First-principles data

Formula	Space group	Functional	Result
Ga2Au2AgBa	P-3m1	DFT (r2SCAN)	ε1 at 633 nm -2.3; ε2 at 633 nm 16
NbTa2Ti	Fm-3m	DFT (r2SCAN)	ε1 at 633 nm -2.7; ε2 at 633 nm 11
Ti2NbNi2Zn2	R-3m	DFT (r2SCAN)	ε1 at 633 nm 2.8; ε2 at 633 nm 20
Co4ErB	P6/mmm	DFT (r2SCAN)	ε1 at 633 nm -6.0; ε2 at 633 nm 24
BaMg2In2	I4/mmm	DFT (r2SCAN)	ε1 at 633 nm -6.7; ε2 at 633 nm 20
Pd2PtAu6	C2/m	DFT (r2SCAN)	ε1 at 633 nm -9.4; ε2 at 633 nm 17
Sc4Y2Si3O2	I4/mmm	DFT (r2SCAN)	ε1 at 633 nm 6.2; ε2 at 633 nm 13
Pb2SrSb2	R-3m	r2SCAN+rVV10	ε1 at 633 nm 23; ε2 at 633 nm 19
InCu3Y4	R-3m	DFT (r2SCAN)	ε1 at 633 nm -0.46; ε2 at 633 nm 11
CaLa2CBi	P4/mmm	r2SCAN+rVV10	ε1 at 633 nm 7.6; ε2 at 633 nm 7.1
Sc3NiB7	Cmcm	DFT (r2SCAN)	ε1 at 633 nm 4.3; ε2 at 633 nm 13
Ga3RhSc2YGe2	Amm2	DFT (r2SCAN)	ε1 at 633 nm 10; ε2 at 633 nm 21
Ag4TeSe	Amm2	DFT (r2SCAN)	ε1 at 633 nm 8.6; ε2 at 633 nm 7.5
Be22Mo	Fd-3m	DFT (r2SCAN)	ε1 at 633 nm 4.2; ε2 at 633 nm 33
IrRhFeSc	F-43m	DFT (r2SCAN)	ε1 at 633 nm -0.69; ε2 at 633 nm 24
Sc3BiSb2	C2/c	r2SCAN+rVV10	ε1 at 633 nm 8.4; ε2 at 633 nm 17
Rh5LaSi2	Immm	DFT (r2SCAN)	ε1 at 633 nm -3.3; ε2 at 633 nm 22
InCuScY	F-43m	DFT (r2SCAN)	ε1 at 633 nm -0.33; ε2 at 633 nm 14
RhCaBN	P4/nmm	DFT (r2SCAN)	ε1 at 633 nm 0.70; ε2 at 633 nm 8.4
Pd3Mg2Sc3	Immm	DFT (r2SCAN)	ε1 at 633 nm -7.4; ε2 at 633 nm 7.7
Hf2NbMn	P4/mmm	DFT (r2SCAN)	ε1 at 633 nm -6.4; ε2 at 633 nm 15
platinum diselenide	Cmcm	DFT (r2SCAN)	ε1 at 633 nm 1.5; ε2 at 633 nm 19
Rh4Mg	I4/m	DFT (r2SCAN)	ε1 at 633 nm -21; ε2 at 633 nm 37
SnZn3Au4Sr2	P-4m2	DFT (r2SCAN)	ε1 at 633 nm -15; ε2 at 633 nm 19
IrNiCa2N2	P42/mnm	DFT (r2SCAN)	ε1 at 633 nm -0.52; ε2 at 633 nm 6.3
Cu3Au-type InNi3	-	DFT (r2SCAN)	ε1 at 633 nm -15; ε2 at 633 nm 19
Ag5In6	C2/m	DFT (r2SCAN)	ε1 at 633 nm -27; ε2 at 633 nm 13
BaN4	P-1	DFT (r2SCAN)	ε1 at 633 nm -3.2; ε2 at 633 nm 3.5
PdCoSc2	P4/mmm	DFT (r2SCAN)	ε1 at 633 nm -3.3; ε2 at 633 nm 17
AuIr2Mg4	I4/mmm	DFT (r2SCAN)	ε1 at 633 nm -0.37; ε2 at 633 nm 17
Ca8Rh3Pd2	Cmmm	DFT (r2SCAN)	ε1 at 633 nm -6.3; ε2 at 633 nm 13
InPdHo	P-62m	DFT (r2SCAN)	ε2 at 633 nm 15